SnSiO3 (R-3) / r2SCAN+rVV10 / elastic constant (C11): 270 GPa / elastic constant (C12): 75.7 GPa / elastic constant (C13): 9.2 GPa / elastic constant (C33): 26.3 GPa / elastic constant (C44): 23.8 GPa / elastic constant (C14): 4.9 GPa
Al<sub>5</sub>CuPdLa (Imm2) / r2SCAN / states at the Fermi level: 0.31 per eV per atom
SbN<sub>2</sub>Te<sub>2</sub> (C2/m), antimony-121 Mössbauer spectra / r2SCAN+rVV10 / isomer shift against InSb (Sb): -3.38 mm/s / quadrupole coupling (Sb): -1.71 mm/s / field gradient Vzz (Sb): 3.91 ×10²¹ V/m² / field gradient's asymmetry (Sb): 0.01
AgMg<sub>2</sub>La<sub>3</sub> (P4/mmm) / r2SCAN / elastic constant (C11): 57.0 GPa / elastic constant (C12): 34.4 GPa / elastic constant (C13): 32.0 GPa / elastic constant (C33): 47.7 GPa / elastic constant (C44): 27.5 GPa / elastic constant (C66): 35.7 GPa
AlMnVB<sub>2</sub> (Amm2) / r2SCAN / formation energy: -0.53 eV per atom
FeYC<sub>2</sub> (Amm2) / SevenNet-0 (machine-learned potential) (remark: without LO-TO splitting) / highest zone-center phonon: 1182 cm⁻¹
ordered Mg<sub>0.25</sub>Zn<sub>0.75</sub>O (Pm-3m) / r2SCAN / density: 6.14 g/cm³ / energy above competing phases: 74 meV/atom / cohesive energy: 4.08 eV/atom
BiPtHf<sub>6</sub> (Pm-3) / r2SCAN / mean Bader charge (Hf): 0.68 e / mean Bader charge (Pt): -2.59 e / mean Bader charge (Bi): -1.48 e
parahopeite (Zn<sub>3</sub>(PO<sub>4</sub>)<sub>2</sub>·4H<sub>2</sub>O) / r2SCAN / distance to the next valence band: 0.00 eV
Mn2RhIr (I4/mmm) / r2SCAN / log moment slope with log volume: 0.89 / hydrostatic bulk modulus: 196 GPa
Cu2CoGeSe4 (I-4) / r2SCAN / electron mass (in the ab plane): 0.51 m_e / electron mass (along c): 0.55 m_e
Zn<sub>2</sub>Pd<sub>4</sub>Sc<sub>3</sub> (C2/m) / r2SCAN / bulk modulus: 114 GPa
HgLiBr<sub>3</sub> (C2/m) / optB88-vdW / electron effective mass: 0.36 electron masses
GaTaMn<sub>2</sub> (P4/mmm) / r2SCAN / elastic constant (C11): 236 GPa / elastic constant (C12): 49.6 GPa / elastic constant (C13): 117 GPa / elastic constant (C33): 177 GPa / elastic constant (C44): 111 GPa / elastic constant (C66): 55.5 GPa
iron(III) tantalate (FeTaO<sub>4</sub>) (P2/c) / r2SCAN+U+rVV10 / bulk modulus: 214 GPa
TiLiCsS<sub>3</sub> (Cmcm) / r2SCAN / mean Bader basin volume (Cs): 34.7 Å³ / mean Bader basin volume (Li): 3.9 Å³ / mean Bader basin volume (Ti): 9.7 Å³ / mean Bader basin volume (S): 32.1 Å³
BiCuSe<sub>2</sub> (R3m) / PET-OMat-S (machine-learned potential) / lowest optical phonon at the zone centre (negative if imaginary): 43.46 cm⁻¹
C13H12N4O (P21) / r2SCAN+rVV10 / hydrostatic bulk modulus: 11.2 GPa
Pb<sub>2</sub>Se<sub>5</sub> (P1) / HSE06 + SOC / undoped Seebeck coefficient (best conducting, 300 K): -656 μV/K / undoped Seebeck coefficient (best conducting, 600 K): -445 μV/K / undoped Seebeck coefficient (best conducting, 900 K): -356 μV/K / undoped Seebeck coefficient (second, 300 K): 594 μV/K / undoped Seebeck coefficient (second, 600 K): 97 μV/K / undoped Seebeck coefficient (second, 900 K): 184 μV/K
ScLaO<sub>2</sub>S (P4mm), free holes / HSE06 + SOC / Seebeck coefficient at 900 K (doping 1e+18 per cm³): 722 μV/K / Seebeck coefficient at 900 K (doping 1e+19 per cm³): 525 μV/K / Seebeck coefficient at 900 K (doping 1e+20 per cm³): 331 μV/K / Seebeck coefficient at 900 K (doping 1e+21 per cm³): 160 μV/K
monoclinic silicon pyrophosphate, at 600 K / r2SCAN / frequency below which heat is carried in 100 nm grains (50%): 142 cm-1 / frequency below which heat is carried in 100 nm grains (90%): 456 cm-1
ordered Cd<sub>0.2</sub>Zn<sub>0.8</sub>S<sub>0.8</sub>Te<sub>0.2</sub> (R3m) / r2SCAN / lowest optical phonon at the zone centre (negative if imaginary): 33.99 cm⁻¹ / lattice thermal conductivity across the c axis at 300 K: 9.476 W/(m K)
Sr<sub>3</sub>P<sub>3</sub>N<sub>7</sub> (P2/c) / r2SCAN / volume: 13.5 Å³ per atom
CoW (P4/mmm) / PBEsol / formation energy: 0.01 eV per atom
Sc5Rh4Ir (P4/mmm) / r2SCAN / reflectance (450 nm): 30 % / reflectance (550 nm): 47 % / reflectance (633 nm): 62 % / reflectance (650 nm): 63 %
CdCl2-type nickel(II) iodide (R-3m) / r2SCAN+U+rVV10 / formation energy: -0.28 eV per atom; vs observed: formation enthalpy -86 kJ/mol, or -0.297 eV/atom (298 K)
Nb<sub>2</sub>CoS<sub>4</sub> (Pnnm) / r2SCAN / calculated band gap: 0.00 eV
ScAg5 (C2/m) / TM (remark: doubtful: it includes the strain energy of another functional's geometry) / formation energy: -0.09 eV per atom
In<sub>19</sub>Mg (P4/mmm) / r2SCAN / unscreened plasma energy of free electrons: 8.27 eV / least unscreened plasma energy over polarisations: 7.81 eV / lowest plasmon: 11.10 eV / plasmonic quality −ε1/ε2 at 633 nm: 2.7 / sunlight absorbed by an opaque piece: 10 % / daylight through a 10 nm film: 14 %
trigonal hafnium molybdate (P-31c), Mo self-interstitial / HSE06 (remark: further charges may be stable) / transition level above valence band (+3/+2): 3.87 eV / transition level below conduction band (+3/+2): 0.80 eV
VMoO5 (Cm), (010) surface, 3.7 Å film / BLYP / surface ionization energy: 5.10 eV
W<sub>2</sub>AlMnO<sub>8</sub> (Pc) / r2SCAN+U / elastic constant (C44): 77.0 GPa / elastic constant (C55): 107 GPa / elastic constant (C66): 92.9 GPa / elastic constant (C15): -11.9 GPa / elastic constant (C25): -7.4 GPa / elastic constant (C35): -20.6 GPa